Simulation summary

* AlBNAs (P3m1): rev-vdW-DF2 unit cell volume 56.11 Å³, number of formula units Z 1, volume per atom 14.03 Å³